Simulation summary

Q: What does PET-MAD-S 1.6 (machine-learned potential) give for Na2AuP (Cmcm)?
A: The volume of the conventional unit cell is 344.6 Å³ and the number of atoms in the cell is 16.

Q: What does PBEsol give for AgCd2GaSe3S (Cm)?
A: The volume of the conventional unit cell (Z = 2) is 404.2 Å³ and the volume per atom is 25.26 Å³.

Task: estimate the r2SCAN result for Nb3C (Pmmn).
Answer: volume of the conventional unit cell 122.3 Å³ and number of formula units Z 2

Q: What does r2SCAN+rVV10 give for LaMg3As3 (P6_3mc)?
A: The volume of the conventional unit cell is 353.2 Å³ and the number of formula units Z is 2.

Task: estimate the PBEsol result for RuNiSi2 (P21).
Answer: volume of the conventional unit cell (Z = 2) 95.69 Å³ and volume per atom 11.96 Å³

Task: estimate the r2SCAN+rVV10 result for Ti13Se10S16 (P-3m1).
Answer: volume of the conventional unit cell 789.4 Å³ and number of atoms in the cell 39

Q: What does vdW-DF2 give for Al3Si (Pm-3m)?
A: The volume of the conventional unit cell is 67.69 Å³, the number of formula units Z is 1 and the volume per atom is 16.92 Å³.

Q: What does LDA give for Al2SeS (R3m)?
A: The volume of the conventional unit cell (hexagonal axes) is 267.7 Å³, the number of formula units Z is 3 and the volume per atom is 22.31 Å³.

Task: estimate the r2SCAN result for Mn4Fe2GeSi (P-4m2) (remark: doubtful).
Answer: volume of the conventional unit cell (8 atoms) 94.75 Å³

Q: What does r2SCAN give for Ca2ReTcO6 (P2_1/c)?
A: The volume of the conventional unit cell is 232.8 Å³ and the number of atoms in the cell is 20.

Q: What does r2SCAN give for Sn2SbTe4 (Fdd2)?
A: The volume of the conventional unit cell (56 atoms) is 1940 Å³ and the volume per atom is 34.64 Å³.

Task: estimate the r2SCAN result for MgCdS2 (P3m1).
Answer: volume of the conventional unit cell 96.04 Å³, number of atoms in the cell 4 and volume per atom 24.01 Å³

Q: What does MS-PBEl give for CaAg2Sn3 (P6/mmm)?
A: The volume of the conventional unit cell (Z = 1) is 154.8 Å³ and the volume per atom is 25.80 Å³.

Q: What does r2SCAN+rVV10 give for MgAs2 (P4_12_12)?
A: The volume of the conventional unit cell (Z = 8) is 637.7 Å³.

Q: What does PBE give for In5Al2SbAs6 (Imm2)?
A: The volume of the conventional unit cell (28 atoms) is 809.3 Å³ and the volume per atom is 28.90 Å³.

Task: estimate the PBEsol result for MnFe3PdNi5 (Pmm2).
Answer: volume of the conventional unit cell 112.6 Å³ and number of atoms in the cell 10

Q: What does r2SCANh give for post-perovskite CaPtO3?
A: The volume of the conventional unit cell is 226.2 Å³ and the number of formula units Z is 4.

Q: What does rev-vdW-DF2 give for Cu3GeS4 (I-42m)?
A: The volume of the conventional unit cell is 296.5 Å³ and the number of atoms in the cell is 16.

Task: estimate the LDA result for rock-salt SrS (Fm-3m).
Answer: volume of the conventional unit cell 206.7 Å³ and number of formula units Z 4

Q: What does r2SCAN give for CdZn2F6 (C2/m)?
A: The volume of the conventional unit cell (18 atoms) is 238.9 Å³ and the volume per atom is 13.27 Å³.

Task: estimate the r2SCAN+rVV10 result for AgScOBr (Pmmn).
Answer: volume of the conventional unit cell (8 atoms) 168.6 Å³

Task: estimate the PBEsol result for MgCd2Hg2Te5 (R3m).
Answer: volume of the conventional unit cell (hexagonal axes, 30 atoms) 1024 Å³

Q: What does r2SCAN give for Mg2Ti3N2 (P-3m1)?
A: The volume of the conventional unit cell is 98.91 Å³ and the number of formula units Z is 1.

Task: estimate the PBEsol result for TaRh2Al (P4/mmm).
Answer: volume of the conventional unit cell (4 atoms) 57.00 Å³